Simulation summary

At the r2SCAN+rVV10 level, PdSiS3 (space group No. 12) (at 300 K) shows a median speed (heat carriers along the best direction) of 3.2 km/s and a median lifetime (heat carriers along the best direction) of 18 ps. At the r2SCAN level, MgAl2S4 (space group Pnma) (at 300 K) shows a median speed (heat carriers along the worst direction) of 2.6 km/s and a median lifetime (heat carriers along the worst direction) of 8.6 ps. At the r2SCAN level, LaCr4Se8 (space group No. 166) (at 300 K) shows a median speed (heat carriers along the best direction) of 1.5 km/s and a median lifetime (heat carriers along the best direction) of 15 ps. At the r2SCAN+rVV10 level, La4N2S3 (space group No. 12) (at 300 K) shows a median speed (heat carriers along the best direction) of 1.8 km/s and a median lifetime (heat carriers along the best direction) of 16 ps.